Computed values

| compound | space group | functional | theoretical band gap [eV] |
|---|---|---|---|
| rhombohedral CdY4Zn2Al | R-3m | r2SCAN+D3(BJ) | 0.00 |